Simulation summary

hexagonal Sr-Pt-Al compound SrPt₃Al₂ (space group #191), hole transport by HSE06 with spin–orbit coupling → absolute Seebeck coefficient S(T = 900 K) at doping level N = 1e+18 cm⁻³ -2 μV K⁻¹, absolute Seebeck coefficient S(T = 900 K) at doping level N = 1e+19 cm⁻³ -2 μV K⁻¹, absolute Seebeck coefficient S(T = 900 K) at doping level N = 1e+20 cm⁻³ -2 μV K⁻¹, absolute Seebeck coefficient S(T = 900 K) at doping level N = 1e+21 cm⁻³ 1 μV K⁻¹
HgGa2Se2 (space group R-3m), electrons by HSE06 with spin–orbit coupling → absolute Seebeck coefficient S(T = 900 K) at doping level N = 1e+18 cm⁻³ -609 μV K⁻¹, absolute Seebeck coefficient S(T = 900 K) at doping level N = 1e+19 cm⁻³ -412 μV K⁻¹, absolute Seebeck coefficient S(T = 900 K) at doping level N = 1e+20 cm⁻³ -226 μV K⁻¹, absolute Seebeck coefficient S(T = 900 K) at doping level N = 1e+21 cm⁻³ -96 μV K⁻¹
ZnZrNb2O8 (space group P2), holes by r2SCAN with spin–orbit coupling → absolute Seebeck coefficient S(T = 900 K) at doping level N = 1e+18 cm⁻³ 834 μV K⁻¹, absolute Seebeck coefficient S(T = 900 K) at doping level N = 1e+19 cm⁻³ 635 μV K⁻¹, absolute Seebeck coefficient S(T = 900 K) at doping level N = 1e+20 cm⁻³ 437 μV K⁻¹, absolute Seebeck coefficient S(T = 900 K) at doping level N = 1e+21 cm⁻³ 240 μV K⁻¹
BaCa2Sb2 (space group P-3m1), electrons by r2SCAN with spin–orbit coupling → absolute Seebeck coefficient S(T = 900 K) at doping level N = 1e+18 cm⁻³ -671 μV K⁻¹, absolute Seebeck coefficient S(T = 900 K) at doping level N = 1e+19 cm⁻³ -474 μV K⁻¹, absolute Seebeck coefficient S(T = 900 K) at doping level N = 1e+20 cm⁻³ -279 μV K⁻¹, absolute Seebeck coefficient S(T = 900 K) at doping level N = 1e+21 cm⁻³ -104 μV K⁻¹
NaNbN2 (space group R-3m), holes by r2SCAN with spin–orbit coupling → absolute Seebeck coefficient S(T = 900 K) at doping level N = 1e+18 cm⁻³ 725 μV K⁻¹, absolute Seebeck coefficient S(T = 900 K) at doping level N = 1e+19 cm⁻³ 534 μV K⁻¹, absolute Seebeck coefficient S(T = 900 K) at doping level N = 1e+20 cm⁻³ 341 μV K⁻¹, absolute Seebeck coefficient S(T = 900 K) at doping level N = 1e+21 cm⁻³ 176 μV K⁻¹
rhombohedral potassium palladium oxide KPd₂O₃ (space group #166), hole transport by r2SCAN with spin–orbit coupling (remark: The undoped crystal's own electrons and holes change the coefficient by 10 μV/K or more up to 10¹⁹ per cm³ at 600 K and up to 10²⁰ at 900 K, and the second set's often at heavier doping and lower temperature too. Those values hang on the gap, and on giving electrons and holes the same relaxation time. r2SCAN usually makes a gap too narrow. HSE06 gives these bands a gap of 1.71 eV) → absolute Seebeck coefficient S(T = 900 K) at doping level N = 1e+18 cm⁻³ 136 μV K⁻¹, absolute Seebeck coefficient S(T = 900 K) at doping level N = 1e+19 cm⁻³ 160 μV K⁻¹, absolute Seebeck coefficient S(T = 900 K) at doping level N = 1e+20 cm⁻³ 269 μV K⁻¹, absolute Seebeck coefficient S(T = 900 K) at doping level N = 1e+21 cm⁻³ 173 μV K⁻¹
MgP4O11 (space group P21/c), holes by HSE06 with spin–orbit coupling (remark: The holes are so heavy that they may hop rather than move in bands, which the calculation assumes) → absolute Seebeck coefficient S(T = 900 K) at doping level N = 1e+18 cm⁻³ 791 μV K⁻¹, absolute Seebeck coefficient S(T = 900 K) at doping level N = 1e+19 cm⁻³ 592 μV K⁻¹, absolute Seebeck coefficient S(T = 900 K) at doping level N = 1e+20 cm⁻³ 393 μV K⁻¹, absolute Seebeck coefficient S(T = 900 K) at doping level N = 1e+21 cm⁻³ 189 μV K⁻¹
BaCu2Se2 (space group I4/mmm), electrons by HSE06 with spin–orbit coupling → absolute Seebeck coefficient S(T = 900 K) at doping level N = 1e+18 cm⁻³ -582 μV K⁻¹, absolute Seebeck coefficient S(T = 900 K) at doping level N = 1e+19 cm⁻³ -388 μV K⁻¹, absolute Seebeck coefficient S(T = 900 K) at doping level N = 1e+20 cm⁻³ -196 μV K⁻¹, absolute Seebeck coefficient S(T = 900 K) at doping level N = 1e+21 cm⁻³ -69 μV K⁻¹
trigonal strontium zinc antimonide SrZn₂Sb₂ (space group #164), hole transport by r2SCAN with spin–orbit coupling (remark: The undoped crystal's own electrons and holes change the coefficient by 10 μV/K or more up to 10²⁰ per cm³ at 300 K, up to 10²⁰ at 600 K and up to 10²⁰ at 900 K, and the second set's often at heavier doping and lower temperature too. Those values, of which some even have their sign reversed, hang on the overlap, and on giving electrons and holes the same relaxation time. r2SCAN can close a real gap. HSE06 gives these bands a gap of 0.13 eV) → absolute Seebeck coefficient S(T = 900 K) at doping level N = 1e+18 cm⁻³ -43 μV K⁻¹, absolute Seebeck coefficient S(T = 900 K) at doping level N = 1e+19 cm⁻³ -35 μV K⁻¹, absolute Seebeck coefficient S(T = 900 K) at doping level N = 1e+20 cm⁻³ 43 μV K⁻¹, absolute Seebeck coefficient S(T = 900 K) at doping level N = 1e+21 cm⁻³ 55 μV K⁻¹
zircon-type TaBO₄, hole transport by r2SCAN with spin–orbit coupling → absolute Seebeck coefficient S(T = 900 K) at doping level N = 1e+18 cm⁻³ 771 μV K⁻¹, absolute Seebeck coefficient S(T = 900 K) at doping level N = 1e+19 cm⁻³ 573 μV K⁻¹, absolute Seebeck coefficient S(T = 900 K) at doping level N = 1e+20 cm⁻³ 376 μV K⁻¹, absolute Seebeck coefficient S(T = 900 K) at doping level N = 1e+21 cm⁻³ 190 μV K⁻¹
tetragonal Ca₄BiAsO (space group #107), hole transport by HSE06 with spin–orbit coupling → absolute Seebeck coefficient S(T = 900 K) at doping level N = 1e+18 cm⁻³ 547 μV K⁻¹, absolute Seebeck coefficient S(T = 900 K) at doping level N = 1e+19 cm⁻³ 352 μV K⁻¹, absolute Seebeck coefficient S(T = 900 K) at doping level N = 1e+20 cm⁻³ 177 μV K⁻¹, absolute Seebeck coefficient S(T = 900 K) at doping level N = 1e+21 cm⁻³ 82 μV K⁻¹
orthorhombic iridium sulfide IrS₂ (space group #62), conduction electrons by HSE06 with spin–orbit coupling → absolute Seebeck coefficient S(T = 900 K) at doping level N = 1e+18 cm⁻³ -435 μV K⁻¹, absolute Seebeck coefficient S(T = 900 K) at doping level N = 1e+19 cm⁻³ -525 μV K⁻¹, absolute Seebeck coefficient S(T = 900 K) at doping level N = 1e+20 cm⁻³ -336 μV K⁻¹, absolute Seebeck coefficient S(T = 900 K) at doping level N = 1e+21 cm⁻³ -167 μV K⁻¹
rhombohedral KH₃F₄ (space group #167), hole transport by r2SCAN with spin–orbit coupling (remark: The holes are so heavy that they may hop rather than move in bands, which the calculation assumes) → absolute Seebeck coefficient S(T = 900 K) at doping level N = 1e+18 cm⁻³ 966 μV K⁻¹, absolute Seebeck coefficient S(T = 900 K) at doping level N = 1e+19 cm⁻³ 768 μV K⁻¹, absolute Seebeck coefficient S(T = 900 K) at doping level N = 1e+20 cm⁻³ 570 μV K⁻¹, absolute Seebeck coefficient S(T = 900 K) at doping level N = 1e+21 cm⁻³ 371 μV K⁻¹
monoclinic AsSe₂ (space group #12), hole transport by HSE06 with spin–orbit coupling → absolute Seebeck coefficient S(T = 900 K) at doping level N = 1e+18 cm⁻³ 577 μV K⁻¹, absolute Seebeck coefficient S(T = 900 K) at doping level N = 1e+19 cm⁻³ 419 μV K⁻¹, absolute Seebeck coefficient S(T = 900 K) at doping level N = 1e+20 cm⁻³ 229 μV K⁻¹, absolute Seebeck coefficient S(T = 900 K) at doping level N = 1e+21 cm⁻³ 98 μV K⁻¹
K3PtH5 (space group P4/mbm), electrons by HSE06 with spin–orbit coupling → absolute Seebeck coefficient S(T = 900 K) at doping level N = 1e+18 cm⁻³ -750 μV K⁻¹, absolute Seebeck coefficient S(T = 900 K) at doping level N = 1e+19 cm⁻³ -552 μV K⁻¹, absolute Seebeck coefficient S(T = 900 K) at doping level N = 1e+20 cm⁻³ -354 μV K⁻¹, absolute Seebeck coefficient S(T = 900 K) at doping level N = 1e+21 cm⁻³ -158 μV K⁻¹
rhombohedral Ba₂ZnTeO₆ (space group #166), hole transport by r2SCAN with spin–orbit coupling → absolute Seebeck coefficient S(T = 900 K) at doping level N = 1e+18 cm⁻³ 810 μV K⁻¹, absolute Seebeck coefficient S(T = 900 K) at doping level N = 1e+19 cm⁻³ 611 μV K⁻¹, absolute Seebeck coefficient S(T = 900 K) at doping level N = 1e+20 cm⁻³ 413 μV K⁻¹, absolute Seebeck coefficient S(T = 900 K) at doping level N = 1e+21 cm⁻³ 214 μV K⁻¹